Calculated properties

When Ca₂Ga₂SeS₄ in No. 164 is calculated with HSE06, the computed band gap is 1.09 eV.
We ran RS-DDH on AlScO₃ in No. 11 and found that its computed band gap is 7.21 eV.
We ran HSE06 on Hg₂Se₅ in No. 5 and found that its computed band gap is 1.69 eV.
We ran PBEsol on CuCo4Ni3 in C2/m and found that its computed band gap is 0.00 eV.
When Tl₃PrTm₂Se₆ in No. 12 is calculated with HSE06 (remark: 4f levels left out), the computed band gap is 1.71 eV.
We ran HISS on NbTi₄Mo in No. 156 and found that its computed band gap is 0.00 eV.
When V₂MoTe₆ in No. 12 is calculated with rVV10, the computed band gap is 0.00 eV.
When SrCaSb in No. 139 is calculated with HSE06, the computed band gap is 0.59 eV.
When MnTeS2 in R-3m (+1% biaxial strain in the (0001) plane) is calculated with HSE06, the computed band gap is 0.00 eV.
When LiB₆C in No. 71 is calculated with r²SCAN, the computed band gap is 2.87 eV.
We ran r²SCAN on thorium oxyfluoride in No. 59 and found that its computed band gap is 5.06 eV.
We ran HSE06 on TlCuCdS₂ in No. 13 and found that its computed band gap is 2.00 eV.
When SrMg₃Ga₂ in No. 12 is calculated with r²SCAN, the computed band gap is 0.00 eV.
We ran OFR2 on Cd2B in P-3m1 and found that its computed band gap is 0.00 eV.
We ran HSE06 on AmSiBO₅ in No. 144 and found that its computed band gap is 3.43 eV.
When MnRuAl in No. 129 (same cell size and shape as MnFeAl) is calculated with HSE06, the computed band gap is 0.00 eV.
We ran r²SCAN+rVV10 on NdTbBr₅ in No. 11 (remark: 4f levels left out) and found that its computed band gap is 0.56 eV.
When Ta₂PtAl₃ in No. 166 (same cell size and shape as Ta₂CoAl₃) is calculated with r²SCAN+SOC, the computed band gap is 0.00 eV.
We ran G0W0 with spin-orbit coupling on Mg4HgS5 in R3m and found that its computed band gap is 2.70 eV.
We ran HSE06 on ordered Hg₀.₅Zn₀.₅S in No. 62 and found that its computed band gap is 1.81 eV.
We ran HSE06 on ordered Cd₀.₂₅Hg₀.₇₅S in No. 160 (-2.4% uniaxial deformation along [112̄0]) and found that its computed band gap is 0.66 eV.
When TaIrSi in No. 62 is calculated with HSE06, the computed band gap is 0.00 eV.
When Mo2Ni3Pt3 in Immm is calculated with r²SCAN, the computed band gap is 0.00 eV.
When Mg₃Pd₇As₄ in No. 12 is calculated with r²SCAN, the computed band gap is 0.00 eV.